Calculated properties

* Sn₃Ti₃CoSeS (space group P-6): MACE-MPA-0 (machine-learned potential) unit cell volume 167.9 Å³, number of formula units Z 1, volume per atom 18.65 Å³
* HfNiGe (space group P6₃mc): PET-OMat-S (machine-learned potential) unit cell volume 94.40 Å³, number of formula units Z 2
* Na₅Li₃S₄ (space group Pm): r²SCAN unit cell volume (12 atoms) 226.7 Å³, volume per atom 18.89 Å³
* HfMnAl (space group Amm2): r²SCAN unit cell volume 397.9 Å³, number of formula units Z 8
* Ti₂GaN (space group R-3m): rev-vdW-DF2 unit cell volume (hexagonal axes) 155.1 Å³, number of atoms in the cell 12
* LuAuO2 (space group P63/mmc): optB88-vdW+U unit cell volume (8 atoms) 127.1 Å³
* MoSSe (space group P6₃mc): MACE-MPA-0+D3(BJ) (machine-learned potential) unit cell volume 112.9 Å³, number of formula units Z 2
* YCdSi (space group I4/mmm): r²SCAN unit cell volume (12 atoms) 261.4 Å³
* NbAl₂C₃ (space group P-3m1): r2SCAN+rVV10 unit cell volume 201.1 Å³, number of atoms in the cell 18
* Ba₃SrO₃ (space group C2/m): r²SCAN unit cell volume (Z = 22) 4264 Å³, volume per atom 27.69 Å³
* Sn2Ge2S3Se5 (space group Pm): PET-MAD-S 1.6+D3(BJ) (machine-learned potential) unit cell volume (12 atoms) 280.4 Å³
* Ca₂CuTeO₆ (space group P-1): r2SCAN+U unit cell volume (Z = 2) 237.2 Å³